DFT results

Task: estimate the r2SCAN+rVV10 result for C₁₀H₂₀I₂N₂O₂Si₂ in P2₁/c, #14.
Answer: 2p orbital population per N atom (occupied states) 2.9, centroid of the occupied N 2p PDOS (E_VBM = 0) -5.70 eV, 1s orbital population per H atom (occupied states) 0.6, centroid of the occupied H 1s PDOS (E_VBM = 0) -4.90 eV, 3p orbital population per Si atom (occupied states) 1.5 and centroid of the occupied Si 3p PDOS (E_VBM = 0) -3.72 eV

Q: What does r2SCAN+rVV10 give for PtC₁₀N₂H₁₀Cl₄ in C2/m, #12?
A: The 2p orbital population per N atom (occupied states) is 3.0, the centroid of the occupied N 2p PDOS (E_VBM = 0) is -7.46 eV, the 1s orbital population per H atom (occupied states) is 0.6, the centroid of the occupied H 1s PDOS (E_VBM = 0) is -7.28 eV, the 5d orbital population per Pt atom (occupied states) is 8.6 and the centroid of the occupied Pt 5d PDOS (E_VBM = 0) is -1.47 eV.

Task: estimate the r2SCAN+rVV10 result for RbKNiH6 in P3m1.
Answer: 1s orbital population per H atom (occupied states) 1.3 and centroid of the occupied H 1s PDOS (E_VBM = 0) -1.42 eV

Q: What does r2SCAN meta-GGA give for Rh₃MnLa₂Ge₄ in P-4m2, #115?
A: The 4d orbital population per Rh atom (occupied states) is 8.3, the occupied Rh 4d band center relative to the Fermi level is -2.92 eV, the 4s orbital population per Ge atom (occupied states) is 1.3, the occupied Ge 4s band center relative to the Fermi level is -9.24 eV, the 4p orbital population per Ge atom (occupied states) is 2.8 and the occupied Ge 4p band center relative to the Fermi level is -3.36 eV.

Q: What does r2SCAN meta-GGA give for BiMoO4F in P21/c?
A: The 2p orbital population per O atom (occupied states) is 4.8, the centroid of the occupied O 2p PDOS (E_VBM = 0) is -2.44 eV, the 2p orbital population per F atom (occupied states) is 5.6 and the centroid of the occupied F 2p PDOS (E_VBM = 0) is -2.91 eV.

Task: estimate the r2SCAN meta-GGA result for ordered Zr₀.₂Ti₀.₈Co in P4/mmm, #123.
Answer: 4d orbital population per Zr atom (occupied states) 3.3, occupied Zr 4d band center relative to the Fermi level -2.36 eV, 3d orbital population per Ti atom (occupied states) 2.9, occupied Ti 3d band center relative to the Fermi level -2.32 eV, 3d orbital population per Co atom (occupied states) 7.8 and occupied Co 3d band center relative to the Fermi level -2.58 eV

Q: What does r2SCAN meta-GGA give for Bi₂BaO₅ in Cmcm, #63?
A: The 2p orbital population per O atom (occupied states) is 5.0 and the occupied O 2p band center relative to the Fermi level is -3.04 eV.

Q: What does r2SCAN meta-GGA give for GdLaO₂ in R-3m, #166?
A: The 5d orbital population per La atom (occupied states) is 2.0, the occupied La 5d band center relative to the Fermi level is -2.36 eV, the 4f orbital population per La atom (occupied states) is 0.2, the occupied La 4f band center relative to the Fermi level is -2.53 eV, the 5d orbital population per Gd atom (occupied states) is 1.4 and the occupied Gd 5d band center relative to the Fermi level is -5.11 eV.

Q: What does r2SCAN meta-GGA give for Ni3Pt3Ga2 in Pmmm?
A: The 4p orbital population per Ga atom (occupied states) is 2.3 and the occupied Ga 4p band center relative to the Fermi level is -4.69 eV.

Q: What does r2SCAN meta-GGA give for Mg₄BaSi₂ in Cmmm, #65?
A: The 5p orbital population per Ba atom (occupied states) is 6.0, the occupied Ba 5p band center relative to the Fermi level is -13.52 eV, the 3p orbital population per Si atom (occupied states) is 4.0 and the occupied Si 3p band center relative to the Fermi level is -2.31 eV.

Q: What does r2SCAN+rVV10 give for C₈H₆N₆O₅ in P-1, #2?
A: The 2p orbital population per N atom (occupied states) is 2.8 and the centroid of the occupied N 2p PDOS (E_VBM = 0) is -4.79 eV.

Task: estimate the r2SCAN meta-GGA result for RuOF in P2₁/c, #14.
Answer: 4d orbital population per Ru atom (occupied states) 6.3, occupied Ru 4d band center relative to the Fermi level -2.67 eV, 2p orbital population per O atom (occupied states) 4.7, occupied O 2p band center relative to the Fermi level -5.93 eV, 2p orbital population per F atom (occupied states) 5.6 and occupied F 2p band center relative to the Fermi level -6.80 eV

Task: estimate the r2SCAN meta-GGA result for Ir₄ZrCa in F-43m, #216.
Answer: 4d orbital population per Zr atom (occupied states) 3.0, occupied Zr 4d band center relative to the Fermi level -2.61 eV, 5d orbital population per Ir atom (occupied states) 8.0 and occupied Ir 5d band center relative to the Fermi level -3.11 eV

Q: What does r2SCAN meta-GGA give for RhNiY₄ in C2/c, #15?
A: The 4d orbital population per Y atom (occupied states) is 2.0, the occupied Y 4d band center relative to the Fermi level is -1.75 eV, the 3d orbital population per Ni atom (occupied states) is 8.9, the occupied Ni 3d band center relative to the Fermi level is -2.06 eV, the 4d orbital population per Rh atom (occupied states) is 8.4 and the occupied Rh 4d band center relative to the Fermi level is -2.70 eV.

Task: estimate the r2SCAN+rVV10 result for CrTb₈Te₁₃Cl in Cmc2₁, #36.
Answer: 5d orbital population per Tb atom (occupied states) 2.0, 3d orbital population per Cr atom (occupied states) 4.8, occupied Cr 3d band center relative to the Fermi level -2.20 eV, 5s orbital population per Te atom (occupied states) 1.7, occupied Te 5s band center relative to the Fermi level -11.15 eV and 5p orbital population per Te atom (occupied states) 4.5

Q: What does r2SCAN meta-GGA give for RhZn3 in I4/mmm?
A: The 4d orbital population per Rh atom (occupied states) is 8.9, the occupied Rh 4d band center relative to the Fermi level is -2.31 eV, the 3d orbital population per Zn atom (occupied states) is 10 and the occupied Zn 3d band center relative to the Fermi level is -7.44 eV.

Task: estimate the r2SCAN+rVV10 result for C₁₅H₅BBr₂Cl₄F₂N₂O in P-1, #2.
Answer: 2p orbital population per O atom (occupied states) 4.3, centroid of the occupied O 2p PDOS (E_VBM = 0) -5.39 eV, 2p orbital population per N atom (occupied states) 3.5, centroid of the occupied N 2p PDOS (E_VBM = 0) -6.11 eV, 4p orbital population per Br atom (occupied states) 4.9 and centroid of the occupied Br 4p PDOS (E_VBM = 0) -2.90 eV

Q: What does r2SCAN meta-GGA give for Ti₄Nd₂O₁₁ in C2/c, #15?
A: The 5d orbital population per Nd atom (occupied states) is 1.1, the centroid of the occupied Nd 5d PDOS (E_VBM = 0) is -2.49 eV, the 3d orbital population per Ti atom (occupied states) is 2.0, the centroid of the occupied Ti 3d PDOS (E_VBM = 0) is -2.71 eV, the 2p orbital population per O atom (occupied states) is 4.9 and the centroid of the occupied O 2p PDOS (E_VBM = 0) is -1.88 eV.

Q: What does r2SCAN meta-GGA give for Ac₅O₁₀Se₂Cl₃ in C2/m, #12?
A: The 3p orbital population per Cl atom (occupied states) is 5.5, the centroid of the occupied Cl 3p PDOS (E_VBM = 0) is -1.72 eV, the 2p orbital population per O atom (occupied states) is 4.7 and the centroid of the occupied O 2p PDOS (E_VBM = 0) is -2.18 eV.

Q: What does r2SCAN meta-GGA give for Mg₂Ba₂RbF₉ in R3m, #160?
A: The 4p orbital population per Rb atom (occupied states) is 6.0, the centroid of the occupied Rb 4p PDOS (E_VBM = 0) is -6.56 eV, the 5p orbital population per Ba atom (occupied states) is 5.9, the centroid of the occupied Ba 5p PDOS (E_VBM = 0) is -8.56 eV, the 2p orbital population per F atom (occupied states) is 5.8 and the centroid of the occupied F 2p PDOS (E_VBM = 0) is -1.10 eV.

Q: What does r2SCAN meta-GGA give for CoY₂Ge in Amm2, #38?
A: The 4p orbital population per Ge atom (occupied states) is 3.3 and the occupied Ge 4p band center relative to the Fermi level is -2.17 eV.

Q: What does r2SCAN+U give for MgZnV4O10 in Amm2?
A: The 3d orbital population per Zn atom (occupied states) is 9.9, the centroid of the occupied Zn 3d PDOS (E_VBM = 0) is -5.78 eV, the 3d orbital population per V atom (occupied states) is 3.0, the centroid of the occupied V 3d PDOS (E_VBM = 0) is -3.61 eV, the 2p orbital population per O atom (occupied states) is 5.0 and the centroid of the occupied O 2p PDOS (E_VBM = 0) is -4.14 eV.

Task: estimate the r2SCAN meta-GGA result for Sc4Ru5Ga in P4/mmm.
Answer: 4p orbital population per Ga atom (occupied states) 2.1 and occupied Ga 4p band center relative to the Fermi level -3.32 eV

Task: estimate the r2SCAN meta-GGA result for La2RhCuAs2O2 in P-4m2.
Answer: 5d orbital population per La atom (occupied states) 1.4, occupied La 5d band center relative to the Fermi level -4.20 eV, 4f orbital population per La atom (occupied states) 0.2, occupied La 4f band center relative to the Fermi level -3.32 eV, 4d orbital population per Rh atom (occupied states) 8.3 and occupied Rh 4d band center relative to the Fermi level -2.97 eV

Q: What does r2SCAN meta-GGA give for SnIn₅SrBa₄ in P-6m2, #187?
A: The 5s orbital population per Sn atom (occupied states) is 1.7, the occupied Sn 5s band center relative to the Fermi level is -6.34 eV, the 5p orbital population per Sn atom (occupied states) is 4.2 and the occupied Sn 5p band center relative to the Fermi level is -0.93 eV.

Q: What does r2SCAN meta-GGA give for ordered Mg₀.₅Zn₀.₅Ag in Fm-3m, #225?
A: The 4d orbital population per Ag atom (occupied states) is 9.9, the occupied Ag 4d band center relative to the Fermi level is -5.39 eV, the 3d orbital population per Zn atom (occupied states) is 10 and the occupied Zn 3d band center relative to the Fermi level is -7.65 eV.

Task: estimate the r2SCAN meta-GGA result for Mn₂LaAsN₂ in P2₁/m, #11.
Answer: 5d orbital population per La atom (occupied states) 1.5, occupied La 5d band center relative to the Fermi level -3.74 eV, 4f orbital population per La atom (occupied states) 0.2, occupied La 4f band center relative to the Fermi level -2.36 eV, 3d orbital population per Mn atom (occupied states) 5.6 and occupied Mn 3d band center relative to the Fermi level -2.72 eV

Task: estimate the r2SCAN+rVV10 result for C₆H₁₀O₃N₂·H₂O in P1, #1.
Answer: 2p orbital population per C atom (occupied states) 2.6, centroid of the occupied C 2p PDOS (E_VBM = 0) -5.15 eV, 1s orbital population per H atom (occupied states) 0.6, centroid of the occupied H 1s PDOS (E_VBM = 0) -5.55 eV, 2p orbital population per O atom (occupied states) 4.8 and centroid of the occupied O 2p PDOS (E_VBM = 0) -3.10 eV

Q: What does r2SCAN meta-GGA give for Mn₄ZrMg in F-43m, #216?
A: The 4d orbital population per Zr atom (occupied states) is 3.5, the occupied Zr 4d band center relative to the Fermi level is -1.72 eV, the 3d orbital population per Mn atom (occupied states) is 5.7 and the occupied Mn 3d band center relative to the Fermi level is -2.68 eV.

Task: estimate the r2SCAN+rVV10 result for In2HfI2Br4 in C2/m.
Answer: 5s orbital population per In atom (occupied states) 2.0, centroid of the occupied In 5s PDOS (E_VBM = 0) -2.44 eV, 5p orbital population per In atom (occupied states) 0.8, 5d orbital population per Hf atom (occupied states) 2.5, 5p orbital population per I atom (occupied states) 5.2 and centroid of the occupied I 5p PDOS (E_VBM = 0) -1.69 eV

Task: estimate the r2SCAN meta-GGA result for Ir2ZnSn2 in Immm.
Answer: 5p orbital population per Sn atom (occupied states) 2.7 and occupied Sn 5p band center relative to the Fermi level -4.44 eV

Q: What does r2SCAN meta-GGA give for LaYGa in Pnma?
A: The 5d orbital population per La atom (occupied states) is 2.1, the occupied La 5d band center relative to the Fermi level is -1.36 eV, the 4f orbital population per La atom (occupied states) is 0.1, the occupied La 4f band center relative to the Fermi level is -0.98 eV, the 4d orbital population per Y atom (occupied states) is 1.9 and the occupied Y 4d band center relative to the Fermi level is -1.52 eV.